Simulation summary

Within revPBE0, CuAuCdGeTe4 in I-4, tetragonal is found to have a calculated minimum direct energy gap of 0.965 eV.
Ca3La4O9 in R3, rhombohedral was studied in r²SCAN (remark: has imaginary modes), where its largest imaginary phonon frequency equals -83 1/cm and its high-frequency edge of the phonon DOS equals 603 1/cm.
GaAl3N3As in P3m1, trigonal was studied in HSE, where its average DOS within approximately ±0.2 eV of the Fermi level equals 0.107 states/eV per atom.
LaPd2Al2 in P4/nmm, tetragonal (ε_biax = +1.5% in the (001) plane) was studied in PET-OMAD-S (machine-learned potential), where its mean atomic volume equals 19 Å³ per atom.
O vacancy in GeTa2O6 in Cc (site 4a at 0.42 0.42 0.08) was studied in r2SCAN with HSE06 band edges, where its ZPL energy for hole capture by the +1 charge state equals 2.10 eV, its relaxation energy for hole capture in charge state +1 equals 1.37 eV, its average phonon energy for hole capture in charge state +1 equals 39 meV, its ΔEb (classical, nonradiative hole capture, q = +1) equals 0.10 eV, its PL peak position for radiative hole capture by the +1 charge state equals 0.73 eV and its emission linewidth at 300 K for hole capture by the +1 charge state equals 0.68 eV.
KH3PO3F in P21/c, monoclinic was studied in r²SCAN, where its number of electrons in occupied 3p states per K atom equals 6.0, its mean energy of the filled potassium 3p states measured from the valence band edge equals -10.29 eV, its number of electrons in occupied 1s states per H atom equals 0.6, its mean energy of the filled hydrogen 1s states measured from the valence band edge equals -4.66 eV, its number of electrons in occupied 3p states per P atom equals 1.5 and its mean energy of the filled phosphorus 3p states measured from the valence band edge equals -4.73 eV.
Within SevenNet-l3i5 (machine-learned potential), Hf4SnPbAs6 in I-42m, tetragonal (ε_biax = -0.8% in the (100) plane) (remark: without LO-TO splitting) is found to have a highest Γ-point phonon frequency of 227 1/cm.
ThZr2Sn in Cmcm, orthorhombic was studied in r²SCAN, where its optical reflectivity R at 450 nm equals 52 %, its optical reflectivity R at 550 nm equals 53 %, its optical reflectivity R at 633 nm equals 56 % and its optical reflectivity R at 650 nm equals 56 %.
Ba3AcInS6 in R-3c was studied in r2SCAN+rVV10, where its mean atomic volume equals 28 Å³ per atom.
Within r2SCAN+U shifted to the HSE06 gap, Na3FeSiO4(CO3) in P21/m is found to have a long-wavelength refractive index of 1.67, a high-frequency dielectric constant ε∞ of 2.78, a 589 nm refractive index of 1.70, a Δn(λ → ∞) of 0.059, a double refraction for 589 nm light of 0.059 and an Abbe value of 28.
Within r²SCAN, LiAg3Pt2O6 in C2/m, monoclinic is found to have an electron effective mass m* of 0.53 m0.
monoclinic indium niobate was studied in r²SCAN, where its Raman shift Δν̃ of the most intense peak equals 496 1/cm, its percentage of the total Raman spectral area in the strongest line equals 14, its Raman scattering efficiency S of the strongest mode equals 170 ×10⁻⁹ per cm per sr, its total Raman scattering efficiency equals 1200 ×10⁻⁹ per cm per sr and its average ion-clamped dielectric constant equals 4.84.
Within r²SCAN, RbKAsH in Cm is found to have a non-SOC r2SCAN band gap of 1.43 eV.
Pb4HgF10 in R-3m, rhombohedral was studied in HSE, where its calculated Eg (direct) equals 4.03 eV, its calculated band gap with SOC equals 3.70 eV and its calculated min. direct gap (incl. SOC) equals 3.99 eV.
Mo2AlNi in Cmmm, orthorhombic was studied in r²SCAN, where its mean atomic volume equals 14 Å³ per atom.
Ba2NiRuO6 in R-3m, rhombohedral was studied in r2SCAN+U, where its average QTAIM atomic volume of Ba equals 21.7 Å³, its average QTAIM atomic volume of Ni equals 8.3 Å³, its average QTAIM atomic volume of Ru equals 9.1 Å³ and its average QTAIM atomic volume of O equals 12.2 Å³.